r²SCAN+rVV10 shifted to the HSE06 gap predicts that C16H14N2O4Pb (space group No. 15) has a direct absorption edge (α = 1 μm⁻¹) of 3.95 eV, a calculated absorption threshold measured from the band-gap energy of 0.71 eV, a direct absorption edge (α = 10 μm⁻¹) of 4.01 eV, a direct-transition absorption coefficient α(589 nm) of 0.00 per μm and an ideal solar cell efficiency η (thickness L = 0.5 μm, direct absorption) of 0.8 %. r²SCAN+rVV10 shifted to the HSE06 gap gives AcCuCl4 (space group No. 88) a direct absorption edge (α = 1 μm⁻¹) of 4.59 eV, a calculated absorption threshold measured from the band-gap energy of 0.09 eV, a direct absorption edge (α = 10 μm⁻¹) of 4.81 eV, a direct-transition absorption coefficient α(589 nm) of 0.00 per μm and an ideal solar cell efficiency η (thickness L = 0.5 μm, direct absorption) of 0.0 %. r²SCAN shifted to the HSE06 gap predicts that PbFCl-type CaHCl (space group No. 129) has a direct absorption edge (α = 1 μm⁻¹) of 5.01 eV, a calculated absorption threshold measured from the band-gap energy of 0.03 eV, a direct absorption edge (α = 10 μm⁻¹) of 5.94 eV, a direct-transition absorption coefficient α(589 nm) of 0.00 per μm and an ideal solar cell efficiency η (thickness L = 0.5 μm, direct absorption) of 0.0 %. r²SCAN+U shifted to the HSE06 gap predicts that Cs(UO2)2(C2O4)2(OH)·H2O (space group P21/m) has a direct absorption edge (α = 1 μm⁻¹) of 4.29 eV, a calculated absorption threshold measured from the band-gap energy of 0.02 eV, a direct absorption edge (α = 10 μm⁻¹) of 4.52 eV, a direct-transition absorption coefficient α(589 nm) of 0.00 per μm and an ideal solar cell efficiency η (thickness L = 0.5 μm, direct absorption) of 0.0 %. r²SCAN+rVV10 shifted to the HSE06 gap predicts that Cs3Tl3CdCl8 (space group R-3m) has a direct absorption edge (α = 1 μm⁻¹) of 4.90 eV, a calculated absorption threshold measured from the band-gap energy of 0.30 eV, a direct absorption edge (α = 10 μm⁻¹) of 5.15 eV, a direct-transition absorption coefficient α(589 nm) of 0.00 per μm and an ideal solar cell efficiency η (thickness L = 0.5 μm, direct absorption) of 0.0 %. r²SCAN+rVV10 shifted to the HSE06 gap predicts that C14H14F6N2O6S2 (space group No. 2) has a direct absorption edge (α = 1 μm⁻¹) of 4.05 eV, a calculated absorption threshold measured from the band-gap energy of 0.06 eV, a direct-transition absorption coefficient α(589 nm) of 0.00 per μm and an ideal solar cell efficiency η (thickness L = 0.5 μm, direct absorption) of 0.0 %. r²SCAN shifted to the HSE06 gap + SOC predicts that LiAgPbBr4 (space group No. 74) has a direct absorption edge (α = 1 μm⁻¹) of 3.45 eV, a calculated absorption threshold measured from the band-gap energy of 0.13 eV, a direct absorption edge (α = 10 μm⁻¹) of 3.60 eV, a direct-transition absorption coefficient α(589 nm) of 0.00 per μm and an ideal solar cell efficiency η (thickness L = 0.5 μm, direct absorption) of 1.4 %. r²SCAN+U+rVV10 shifted to the HSE06 gap predicts that Rb3K3NiBr8 (space group R-3m) has a direct absorption edge (α = 1 μm⁻¹) of 4.28 eV, a calculated absorption threshold measured from the band-gap energy of 0.32 eV, a direct absorption edge (α = 10 μm⁻¹) of 4.36 eV, a direct-transition absorption coefficient α(589 nm) of 0.00 per μm and an ideal solar cell efficiency η (thickness L = 0.5 μm, direct absorption) of 0.0 %. r²SCAN shifted to the HSE06 gap gives CaCuGeO4·H2O (space group P21/c) a direct absorption edge (α = 1 μm⁻¹) of 4.17 eV, a calculated absorption threshold measured from the band-gap energy of 0.00 eV, a direct absorption edge (α = 10 μm⁻¹) of 4.17 eV, a direct-transition absorption coefficient α(589 nm) of 0.00 per μm and an ideal solar cell efficiency η (thickness L = 0.5 μm, direct absorption) of 0.0 %. r²SCAN+rVV10 shifted to the HSE06 gap gives GdDySe2I2 (space group No. 25) (remark: 4f levels left out) a direct absorption edge (α = 1 μm⁻¹) of 3.27 eV, a calculated absorption threshold measured from the band-gap energy of 0.22 eV, a direct absorption edge (α = 10 μm⁻¹) of 3.52 eV, a direct-transition absorption coefficient α(589 nm) of 0.00 per μm and an ideal solar cell efficiency η (thickness L = 0.5 μm, direct absorption) of 2.4 %. r²SCAN shifted to the HSE06 gap predicts that K3Na(NO3)2 (space group No. 164) has a direct absorption edge (α = 1 μm⁻¹) of 3.23 eV, a calculated absorption threshold measured from the band-gap energy of 0.22 eV, a direct absorption edge (α = 10 μm⁻¹) of 3.23 eV, a direct-transition absorption coefficient α(589 nm) of 0.00 per μm and an ideal solar cell efficiency η (thickness L = 0.5 μm, direct absorption) of 1.2 %. r²SCAN shifted to the HSE06 gap + SOC predicts that CsRbNa2I4 (space group No. 10) has a direct absorption edge (α = 1 μm⁻¹) of 4.39 eV, a calculated absorption threshold measured from the band-gap energy of 0.04 eV, a direct absorption edge (α = 10 μm⁻¹) of 5.39 eV, a direct-transition absorption coefficient α(589 nm) of 0.00 per μm and an ideal solar cell efficiency η (thickness L = 0.5 μm, direct absorption) of 0.0 %.